[harmonic phonons in HSE06 (as a correction to r²SCAN's)] tetragonal Cu2S, element: Cu: root-mean-square displacement of Cu along one axis at 0 K by HSE06 = 0.0556 Å, root-mean-square displacement of Cu along one axis at 298 K by HSE06 = 0.139 Å